1. Ag7NiF12 (R-3): HSE06 hybrid DFT magnitude of the largest Ni magnetic moment within atomic spheres 1.76 Bohr magnetons, magnitude of the largest Ag magnetic moment within atomic spheres 0.31 Bohr magnetons, magnitude of the largest F magnetic moment within atomic spheres 0.14 Bohr magnetons
2. Zr2NiS4 (Cm), -4.5% uniaxial strain along [010], other dimensions held: SevenNet-0 (machine-learned potential) strain-induced change in total energy 15.38 meV per atom, uniaxial tensile stress (negative in compression) -5.723 GPa
3. Ba3Lu2O6 (Cmce): r2SCAN meta-GGA formation enthalpy -3.27 eV/atom
4. HfTaAl (P63/mmc), on the lattice of HfZrAl: GGA-PBEsol G_VRH 56.87 GPa, aggregate Young's modulus Y (VRH) 144.1 GPa, c11 192.5 GPa, c12 94.75 GPa, c13 34.32 GPa, c33 216.9 GPa
5. BaAlF6 (R-3m): r2SCAN meta-GGA rms vibrational amplitude of barium along a single axis at T = 298 K 0.112 Å, rms vibrational amplitude of aluminum along a single axis at T = 298 K 0.102 Å, rms vibrational amplitude of fluorine along a single axis at T = 298 K 0.144 Å
6. amorphous Hf62Al38 oxide: r2SCAN+rVV10 (remark: a learned potential made the glass) average Z*(Al) 2.96 e, average Z*(Hf) 4.86 e, average Z*(O) -2.29 e
7. ZrTiSbAs (P-6m2): r2SCAN meta-GGA average Bader volume per Zr atom 15.1 Å³, average Bader volume per Ti atom 11.2 Å³, average Bader volume per Sb atom 31.2 Å³, average Bader volume per As atom 25.6 Å³
8. ZrVMn4 (R3m): r2SCAN meta-GGA magnetization M 0.66 μ_B/atom
9. cubic struvite analogue CsMgAsO4·6H2O: r2SCAN meta-GGA (remark: elastically unstable) ρ 2.55 g/cm^3 [observed: density = 2.54 g/cm³ (291.35 K)]
10. Cs2CaH2F2 (I4/mmm): PET-MAD-S 1.6+D3(BJ) (machine-learned potential) (remark: without LO-TO splitting) highest-frequency Γ mode without LO–TO splitting 963 cm-1
11. Ca4SiI4 (C2/m): r2SCAN+rVV10 Si 3p electron count per atom (filled states) 4.6, VBM-referenced center of mass of the occupied Si 3p partial DOS -0.82 eV, I 5p electron count per atom (filled states) 5.7, VBM-referenced center of mass of the occupied I 5p partial DOS -4.40 eV
12. Mn6Ga2C (P4/mmm): r2SCAN meta-GGA width of the energy window where the principal components of Re ε differ in sign 0.00 eV, C* 5, CIE L* 75, a* -2, b* value 4, lowest of the three principal plasma energies 3.26 eV
13. Mg2In3CrS8 (R-3m): r2SCAN with spin–orbit coupling Cr orbital moment for magnetization along the c axis -0.022 Bohr magnetons
14. La6AlSi2 (Immm): r2SCAN meta-GGA elastic stiffness C11 70.5 GPa, elastic stiffness C12 24.5 GPa, elastic stiffness C13 29.1 GPa, elastic stiffness C22 79.3 GPa, elastic stiffness C23 26.2 GPa, elastic stiffness C33 65.0 GPa
15. a-Ge0.4Si0.23S0.37: r2SCAN+rVV10 (remark: a learned potential made the glass) mass density 3.296 g/cm^3, Young's modulus of elasticity 50.324 GPa, mean coordination 3.240, mean bond length 2.331 Å, per-atom formation energy -0.181 eV/atom
16. LuBiSe2 (R-3m): r2SCAN+rVV10 ρ 7.69 g/cm^3, formation energy ΔE_cp relative to the most competing phases 138 meV per atom, energy of cohesion 4.40 eV/atom, D(E_F) 0.16 per eV per atom